{"formula": "ThLa₂", "sg": "#71", "xc": "r2SCAN+rVV10", "conventional cell volume (Z = 2) [Å³]": 202.4, "volume per atom [Å³]": 33.73}
{"formula": "Co₅As", "sg": "#123", "xc": "r²SCAN", "unit cell volume [Å³]": 155.3, "number of atoms in the cell": 12, "volume per atom [Å³]": 12.94}
{"formula": "CuSnPbSe₃", "sg": "#11", "xc": "r²SCAN", "unit cell volume (Z = 2) [Å³]": 302.6}
{"formula": "Cs2Rb2AuI3", "sg": "Cmmm", "xc": "r²SCAN", "cell volume (16 atoms) [Å³]": 841.8}